Computed values

* TiTaAlC (P-3m1): PET-OMat-S (machine-learned potential) unit cell volume (Z = 2) 114.3 Å³, volume per atom 14.28 Å³
* Ra4OF6 (P42/nmc): r²SCAN unit cell volume (22 atoms) 520.7 Å³, volume per atom 23.67 Å³
* C16H8N4 (P2_1/c): r2SCAN+rVV10 unit cell volume 558.9 Å³, number of atoms in the cell 56
* Fe2PdB2 (P4/mbm): r²SCAN unit cell volume (10 atoms) 97.25 Å³
* Cs3PdC2 (P6_322): r²SCAN unit cell volume 459.6 Å³, number of atoms in the cell 12
* lanthanum diphosphide (Fm-3m): r²SCAN unit cell volume (12 atoms) 319.5 Å³
* rubidium hexafluorobromate (R-3m): SevenNet-l3i5 (machine-learned potential) unit cell volume (hexagonal axes) 428.2 Å³, number of atoms in the cell 24
* MgPbHfTiO6 (F-43m): r²SCAN unit cell volume 503.8 Å³, number of formula units Z 4
* Ca2Si3C (R32): PBE unit cell volume (hexagonal axes, 36 atoms) 645.6 Å³
* Ti2MoWS8 (Pm): GFN1-xTB (tight binding) (remark: doubtful: it relaxed to a cell whose proportions differ from the given one's by over 8%) unit cell volume 204.4 Å³, number of formula units Z 1
* Ru2Ni (P4/nmm): PBEsol unit cell volume (6 atoms) 74.66 Å³
* TaNb3Ir5 (Imm2): PBEsol unit cell volume 280.2 Å³, number of atoms in the cell 18, volume per atom 15.57 Å³